## RhBr3 (rhodium(III) bromide) [C2/m]
r2SCAN, of the electrons alone, at long wavelengths results
double refraction: 0.459
refractive index: 2.486

## CdBe2Br6 [Pmm2]
r2SCAN, of the electrons alone results
double refraction: 0.085
refractive index: 1.847

## cesium scandium chloride (Cs3Sc2Cl9) [R-3c]
r2SCAN, of the electrons alone, at long wavelengths results
double refraction: 0.002
refractive index: 1.716

## Mg8H15F [Cm]
HSE06, of the electrons alone, at long wavelengths results
double refraction: 0.201
refractive index: 1.558

## TbBiTe3 [R3m]
r2SCAN, of the electrons alone, at long wavelengths results
double refraction: 0.551
refractive index: 3.654

## bismuth scandium telluride (BiScTe3) [C2/m]
r2SCAN, of the electrons alone, at long wavelengths results
double refraction: 0.882
refractive index: 3.785

## WSb2O6 [P21/c]
r2SCAN, of the electrons alone, at long wavelengths results
double refraction: 0.210
refractive index: 2.520
expt.: WSb2O6 (tungstibite, P21212): refractive index 2.58 (single crystal, at 589 nm, greatest principal value)

## Ba2SbCl [R-3m]
r2SCAN, of the electrons alone, at long wavelengths results
double refraction: 0.228
refractive index: 2.482

## BiSeI (bismuth selenoiodide) [Pnma]
r2SCAN, of the electrons alone, at long wavelengths results
double refraction: 0.636
refractive index: 3.042

## RbBr3 (rubidium tribromide) [R-3m]
r2SCAN, of the electrons alone, at long wavelengths results
double refraction: 0.759
refractive index: 1.931

## LiAsF6 (lithium hexafluoroarsenate) [Fm-3m]
r2SCAN, of the electrons alone, at long wavelengths results
double refraction: 0.000
refractive index: 1.367

## KMgPO4 [Pna21]
r2SCAN, of the electrons alone, at long wavelengths results
double refraction: 0.017
refractive index: 1.523

## magnesium gallium aluminum selenide (MgGaAlSe4) [I-4]
r2SCAN, of the electrons alone, at long wavelengths results
double refraction: 0.048
refractive index: 2.339

## Cu3NbSe4 (copper niobium selenide) [I-42m]
r2SCAN, of the electrons alone, at long wavelengths results
double refraction: 0.115
refractive index: 3.924

## silver iodide-IV
r2SCAN, of the electrons alone, at long wavelengths results
double refraction: 0.042
refractive index: 2.258
expt.: AgI (iodyrite, P63mc): size of the birefringence 0.01 (single crystal, at 589 nm); AgI (phase not stated): refractive index 2.22

## Bi2S3 (bismuth(III) sulfide) [P-3m1]
r2SCAN, of the electrons alone, at long wavelengths results
double refraction: 0.927
refractive index: 3.310